Computed values

Compound	Symmetry	System	Theory	Fermi-level-referenced binding energy (BE) [eV]	XPS binding energy shift [eV]	Initial-state contribution to the core-level shift [eV]	Final-state screening contribution to the chemical shift [eV]
hexagonal molybdenum mononitride	P63/mmc	Mo 3d core electrons, reference: molybdenum, in space group 229	r²SCAN	228.90	1.00	1.19	-0.19
D022 NbPd3	I4/mmm	Nb 3d core electrons, reference: niobium, in space group 229	r²SCAN	204.09	1.79	2.05	-0.26
TiW7	Im-3m	Ti 2p core level, reference: titanium, in space group 194	r²SCAN	453.23	-0.57	-0.90	0.33
cubic Ti3Cu3O	Fd-3m	Ti 2p core electrons, reference: titanium, in space group 194	r²SCAN	454.09	0.29	0.38	-0.09